Task: estimate the r2SCAN result for TaWSi (#62) (remark: metallic, and in good metals electrons carry most of the heat).
Answer: bulk over shear modulus 2.25, longitudinal sound speed 5.34 km/s, transverse sound speed 2.82 km/s, mean sound speed 3.16 km/s, Debye temperature 378 K and minimum lattice thermal conductivity 0.99 W/(m K)

Task: estimate the r2SCAN result for Ca2Rh5ZnP2 (P4/mbm) (remark: metallic, and in good metals electrons carry most of the heat).
Answer: bulk over shear modulus 2.30, longitudinal sound speed 5.33 km/s, transverse sound speed 2.80 km/s, mean sound speed 3.13 km/s, Debye temperature 373 K and minimum lattice thermal conductivity 0.97 W/(m K)

Task: estimate the r2SCAN result for Zn4Ga3Al (#12) (remark: metallic, and in good metals electrons carry most of the heat).
Answer: bulk over shear modulus 2.49, longitudinal sound speed 4.15 km/s, transverse sound speed 2.12 km/s, mean sound speed 2.38 km/s, Debye temperature 275 K and minimum lattice thermal conductivity 0.71 W/(m K)

Q: What does r2SCAN give for Au8In2Ge (#71) (remark: metallic, and in good metals electrons carry most of the heat)?
A: The bulk over shear modulus is 8.07, the longitudinal sound speed is 3.00 km/s, the transverse sound speed is 0.98 km/s, the mean sound speed is 1.11 km/s, the Debye temperature is 124 K and the minimum lattice thermal conductivity is 0.39 W/(m K).

Q: What does r2SCAN give for Mg9In2Ga (#123) (remark: metallic, and in good metals electrons carry most of the heat)?
A: The bulk over shear modulus is 1.93, the longitudinal sound speed is 4.81 km/s, the transverse sound speed is 2.66 km/s, the mean sound speed is 2.97 km/s, the Debye temperature is 318 K and the minimum lattice thermal conductivity is 0.73 W/(m K).

Q: What does r2SCAN give for YSc5Ru4 (#123) (remark: metallic, and in good metals electrons carry most of the heat)?
A: The bulk over shear modulus is 2.28, the longitudinal sound speed is 5.05 km/s, the transverse sound speed is 2.66 km/s, the mean sound speed is 2.97 km/s, the Debye temperature is 333 K and the minimum lattice thermal conductivity is 0.82 W/(m K).

Q: What does r²SCAN+rVV10 give for AgAuGa2Te4 (#82)?
A: The bulk over shear modulus is 2.79, the longitudinal sound speed is 3.44 km/s, the transverse sound speed is 1.70 km/s, the mean sound speed is 1.91 km/s, the Debye temperature is 183 K and the minimum lattice thermal conductivity is 0.40 W/(m K).

Task: estimate the r²SCAN+rVV10 result for BaPdBiSb (#63) (remark: metallic, and in good metals electrons carry most of the heat).
Answer: bulk over shear modulus 2.57, longitudinal sound speed 3.34 km/s, transverse sound speed 1.69 km/s, mean sound speed 1.89 km/s, Debye temperature 183 K and minimum lattice thermal conductivity 0.39 W/(m K)

Task: estimate the r2SCAN result for LiTb5Sn3 (#193) (remark: metallic, and in good metals electrons carry most of the heat).
Answer: bulk over shear modulus 1.78, longitudinal sound speed 3.68 km/s, transverse sound speed 2.09 km/s, mean sound speed 2.32 km/s, Debye temperature 231 K and minimum lattice thermal conductivity 0.49 W/(m K)

Task: estimate the r2SCAN result for Mg3Hf2NbN6 (#12) (remark: metallic, and in good metals electrons carry most of the heat).
Answer: bulk over shear modulus 1.37, longitudinal sound speed 7.26 km/s, transverse sound speed 4.42 km/s, mean sound speed 4.88 km/s, Debye temperature 655 K and minimum lattice thermal conductivity 1.8 W/(m K)

Q: What does r2SCAN give for MnAu5Zn6 (#71) (remark: metallic, and in good metals electrons carry most of the heat)?
A: The bulk over shear modulus is 4.36, the longitudinal sound speed is 3.54 km/s, the transverse sound speed is 1.48 km/s, the mean sound speed is 1.68 km/s, the Debye temperature is 200 K and the minimum lattice thermal conductivity is 0.58 W/(m K).

Task: estimate the r2SCAN result for CaZnIn2 (#63) (remark: metallic, and in good metals electrons carry most of the heat).
Answer: bulk over shear modulus 2.26, longitudinal sound speed 3.62 km/s, transverse sound speed 1.91 km/s, mean sound speed 2.14 km/s, Debye temperature 222 K and minimum lattice thermal conductivity 0.50 W/(m K)

Q: What does r2SCAN give for TiFePd6 (#123) (remark: metallic, and in good metals electrons carry most of the heat)?
A: The bulk over shear modulus is 2.36, the longitudinal sound speed is 5.32 km/s, the transverse sound speed is 2.77 km/s, the mean sound speed is 3.10 km/s, the Debye temperature is 378 K and the minimum lattice thermal conductivity is 1.0 W/(m K).

Task: estimate the r2SCAN result for BiSc2IrO8 (#65).
Answer: bulk over shear modulus 2.17, longitudinal sound speed 6.44 km/s, transverse sound speed 3.44 km/s, mean sound speed 3.84 km/s, Debye temperature 497 K and minimum lattice thermal conductivity 1.4 W/(m K)

Q: What does r2SCAN give for RbO3 (#4)?
A: The bulk over shear modulus is 2.13, the longitudinal sound speed is 3.13 km/s, the transverse sound speed is 1.68 km/s, the mean sound speed is 1.88 km/s, the Debye temperature is 215 K and the minimum lattice thermal conductivity is 0.53 W/(m K).

Task: estimate the r2SCAN result for Ca2PtAl3 (P63/mmc) (remark: metallic, and in good metals electrons carry most of the heat).
Answer: bulk over shear modulus 1.42, longitudinal sound speed 5.64 km/s, transverse sound speed 3.40 km/s, mean sound speed 3.76 km/s, Debye temperature 414 K and minimum lattice thermal conductivity 0.95 W/(m K)

Task: estimate the r2SCAN result for Y2ScAs3 (I4/mmm) (remark: metallic, and in good metals electrons carry most of the heat).
Answer: bulk over shear modulus 1.45, longitudinal sound speed 5.50 km/s, transverse sound speed 3.30 km/s, mean sound speed 3.65 km/s, Debye temperature 380 K and minimum lattice thermal conductivity 0.82 W/(m K)

Q: What does r2SCAN give for CaCuAl3 (I4mm) (remark: metallic, and in good metals electrons carry most of the heat)?
A: The bulk over shear modulus is 1.73, the longitudinal sound speed is 6.34 km/s, the transverse sound speed is 3.62 km/s, the mean sound speed is 4.03 km/s, the Debye temperature is 450 K and the minimum lattice thermal conductivity is 1.1 W/(m K).

Q: What does r2SCAN give for TiNb2Sb (#40) (remark: metallic, and in good metals electrons carry most of the heat)?
A: The bulk over shear modulus is 3.25, the longitudinal sound speed is 5.29 km/s, the transverse sound speed is 2.47 km/s, the mean sound speed is 2.78 km/s, the Debye temperature is 315 K and the minimum lattice thermal conductivity is 0.82 W/(m K).

Task: estimate the r2SCAN result for Lu2Hf2O7 (#12).
Answer: bulk over shear modulus 4.03, longitudinal sound speed 4.47 km/s, transverse sound speed 1.93 km/s, mean sound speed 2.18 km/s, Debye temperature 260 K and minimum lattice thermal conductivity 0.74 W/(m K)

Task: estimate the r2SCAN result for Zr6SnN (#148) (remark: metallic, and in good metals electrons carry most of the heat).
Answer: bulk over shear modulus 2.08, longitudinal sound speed 5.31 km/s, transverse sound speed 2.87 km/s, mean sound speed 3.21 km/s, Debye temperature 348 K and minimum lattice thermal conductivity 0.82 W/(m K)

Q: What does r²SCAN+rVV10 give for SrAl2SnS6 (C2/c)?
A: The bulk over shear modulus is 2.13, the longitudinal sound speed is 5.24 km/s, the transverse sound speed is 2.82 km/s, the mean sound speed is 3.14 km/s, the Debye temperature is 332 K and the minimum lattice thermal conductivity is 0.76 W/(m K).

Q: What does r2SCAN give for La14AlBi (#123) (remark: metallic, and in good metals electrons carry most of the heat)?
A: The bulk over shear modulus is 1.45, the longitudinal sound speed is 2.96 km/s, the transverse sound speed is 1.78 km/s, the mean sound speed is 1.96 km/s, the Debye temperature is 179 K and the minimum lattice thermal conductivity is 0.34 W/(m K).

Q: What does r2SCAN give for V2Mo (C2/m) (remark: metallic, and in good metals electrons carry most of the heat)?
A: The bulk over shear modulus is 4.00, the longitudinal sound speed is 6.09 km/s, the transverse sound speed is 2.64 km/s, the mean sound speed is 2.98 km/s, the Debye temperature is 368 K and the minimum lattice thermal conductivity is 1.1 W/(m K).